tetragonal Sr5Bi2O2(102) (P4/mmm), outermost layer half a layer of Sr, subsurface Sr and Sr, from the bulk band edges; HSE06; surface ionization energy 2.22 eV
monoclinic AgBiO3 (C2/m); optB88-vdW; ΔEf -0.78 eV atom⁻¹
BiScS3 (P21/m), self-trapped electron; r2SCAN+rVV10 (remark: no self-trapped carrier was found); stabilisation energy of the self-trapped state 0.00 eV
tetragonal TlEuMo2O8(101) (P4/nnc), outermost layer half a layer of Tl, subsurface O; r2SCAN; surface energy 0.38 J/m2
a-As0.13P0.09Se0.78; r2SCAN (remark: a learned potential made the glass); ε(0) 9.575
CoRh4ZnGa2 (P4/mmm); r2SCAN; ε′(633 nm) 1.9; imaginary part of the relative permittivity at 633 nm 26
Ca4ZnSi7 (P-6m2); isotropic Eliashberg theory in PBEsol; isotropic Migdal–Eliashberg critical temperature 6.0 K
tetragonal Y4Al2O (I4/mmm); PBEsol (remark: without LO-TO splitting); highest Γ-point phonon frequency 457 cm^-1
C14H12O6S3 (C2/c); r2SCAN+rVV10; DOS effective mass md* of the conduction band 2.7 m_e; effective conduction band density of states (300 K) 1.1e+20 per cm³; energy difference between the first and second conduction bands 0.21 eV; mh* 2.5 m_e; density of states effective mass of holes 5.5 m_e; effective density of states for holes at T = 300 K 3.3e+20 per cm³
monoclinic Sc3O2S2 (C2/m); r2SCAN; Sc 3d orbital occupancy per atom 1.4; scandium 3d band centre (filled states only, Fermi level at zero) -4.92 eV; O 2p orbital occupancy per atom 5.0; oxygen 2p band centre (filled states only, Fermi level at zero) -6.19 eV; S 3p orbital occupancy per atom 4.8; sulfur 3p band centre (filled states only, Fermi level at zero) -4.97 eV
Na5EuTaAs4 (Cc); r2SCAN+rVV10; mean atomic volume 26.0 Å3/atom
rhombohedral CrC3N3H6S6 (R-3); r2SCAN+rVV10; energy above hull (E_hull) 84 meV per atom; cohesive energy (E_coh) 4.12 eV atom⁻¹; density 1.94 g/cm^3
cubic DySe (Fm-3m); r2SCAN; Dy-5d N(EF) per eV per Dy atom 0.77; Se-4p N(EF) per eV per Se atom 0.078
tetragonal MnFe2ZnC (P4/mmm); r2SCAN; shortest Fe–C distance 1.90 Å; shortest Mn–C distance 2.00 Å; shortest Mn–Zn distance 2.69 Å
Ca3(PO4)2 (R-3m), holes; r2SCAN + SOC; max. power factor/τ (T = 300 K) 20 ×10¹⁰ W/(m K² s); max. power factor/τ (T = 600 K) 34 ×10¹⁰ W/(m K² s); max. power factor/τ (T = 900 K) 39 ×10¹⁰ W/(m K² s)
ZrIrCoAl (F-43m), +2.4% biaxial strain in the (001) plane; PBEsol+DMFT; largest persistent d-electron local moment in the paramagnet 0.764 Bohr magnetons; largest equal-time local magnetic moment of any d shell 1.547 Bohr magnetons; quasiparticle mass enhancement factor m*/mb 2.383